Simulation summary

Within r2SCAN+rVV10 with HSE06 band edges, P-3m1 SrMg2Bi2(10-11) on F-43m SiGe(110) is found to have a barrier height for electrons going from SiGe to SrMg2Bi2 of -0.15 eV.
Within r2SCAN+rVV10, tetragonal silver copper indium telluride (Ag3CuIn4Te8) (P-4) is found to have a C11 of 58.6 GPa, a C12 of 40.0 GPa, a C13 of 40.4 GPa, a C33 of 59.0 GPa, a C44 of 21.1 GPa and a C66 of 21.5 GPa.
orthorhombic calcium thorium hydride (Ca2ThH8) (Immm) was studied in DFT-HSE06, where its calculated band gap Eg equals 2.24 eV.
monoclinic CrTeSe4 (P2/m) was studied in r2SCAN+rVV10, where its net magnetic moment μ equals 0.36 μB per atom.
orthorhombic AgBF4(100) (Pnma) (F termination above 2 F (out of 3 F), B, F (out of 3 F), Ag and F, from the bulk band edges) was studied in DFT-r2SCAN, where its surface ionization potential equals 9.25 eV.
hexagonal niobium arsenide (NbAs) (P-6m2) was studied in PBEsol+DMFT, where its maximum long-time d-shell magnetic moment in the paramagnetic phase equals 0.061 Bohr magnetons, its max. d-shell μ_inst equals 1.728 Bohr magnetons and its quasiparticle mass enhancement equals 1.101.
monoclinic Eu(CH3ON)2(HCO2)3 (C2) was studied in DFT-r2SCAN, where its mean Bader basin volume V_Bader of N equals 17.2 Å^3, its mean Bader basin volume V_Bader of H equals 4.9 Å^3, its mean Bader basin volume V_Bader of Eu equals 14.9 Å^3, its mean Bader basin volume V_Bader of C equals 6.5 Å^3 and its mean Bader basin volume V_Bader of O equals 16.2 Å^3.
Within DFT-r2SCAN, monoclinic K2S2O5 (P21/m) is found to have a calculated direct band gap of 3.83 eV.
BaIr2P2 (I4/mmm) was studied in DFT-r2SCAN, where its G equals 56 GPa and its elastic modulus equals 145 GPa.
orthorhombic Ag2GeTeS2 (Imm2) was studied in r2SCAN+rVV10, where its formation energy per atom equals -0.20 eV per atom.
cubic lanthanum indium silicide (La12InSi6) (Im-3) was studied in DFT-r2SCAN, where its N_5d(EF) of La in states/(eV·La atom) equals 0.58, its N_4f(EF) of La in states/(eV·La atom) equals 0.041, its N_5s(EF) of In in states/(eV·In atom) equals 0.003, its N_5p(EF) of In in states/(eV·In atom) equals 0.13 and its N_3p(EF) of Si in states/(eV·Si atom) equals 0.071.
hexagonal lithium niobium oxide (LiNbO2) (P63/mmc) (+3% uniaxial strain along [11-20]) was studied in DFT-r2SCAN, where its average Poisson strain equals -0.540 %.
Within perturbation theory (r2SCAN), rhombohedral barium zirconium oxide (Ba4ZrO6) (R-3c) is found to have an ion-clamped dielectric constant passed to AMSET of 4.1.
monoclinic MgNa2GeO4 (Pc) was studied in the study of doping limits (r2SCAN, against HSE06's band edges), where its n-type doping limit below the CBM equals 0.23 eV and its lowest Fermi level attainable by p-type doping, referenced to the VBM equals 1.74 eV.
Pt(111) on orthorhombic perovskite-structured LaInO3(001) was studied in r2SCAN+rVV10, where its separation between the metal and substrate slabs equals 1.96 Å.
Al2V2O7 (C2/c) was studied in r2SCAN+U, where its valence band edge splitting ΔEv between spin channels equals 2.43 eV and its opposite-spin conduction band edge above the CBM equals 0.95 eV.